[DFT (r2SCAN)] Ba2Ag2TeSF2 (P4mm, #99): Te 5p PDOS per atom integrated over occupied states = 5.1, tellurium 5p band centre (filled states only, valence band top at zero) = -2.05 eV, S 3p PDOS per atom integrated over occupied states = 5.2, sulfur 3p band centre (filled states only, valence band top at zero) = -2.44 eV, F 2p PDOS per atom integrated over occupied states = 5.7, fluorine 2p band centre (filled states only, valence band top at zero) = -5.20 eV
[r2SCAN+rVV10 with HSE06 band edges] CsErCdTe3 (Cmcm, #63), Mg-on-Er substitution (remark: further charges may be stable): ZPL energy for electron capture by the 0 charge state = 1.83 eV, Franck-Condon shift dFC for capture of an electron by a center of charge 0 = 0.79 eV, avg. phonon energy (e⁻ capture at q = 0) = 14 meV, lower bound on the Huang–Rhys factor S for electron capture in charge state 0 = 58.6, configuration-coordinate crossing-point barrier for electron capture by the 0 charge state = 0.34 eV, luminescence peak if a centre of charge 0 captures an electron radiatively = 1.04 eV